crystal & space group & functional & mean high-frequency relative permittivity & long-wavelength refractive index n∞ averaged over polarisation directions & refractive index difference ne − no \\
\hline
tetragonal MgIn2S4 & P-42m, no. 111 & GGA-PBEsol & 5.625 & 2.372 & -0.081 \\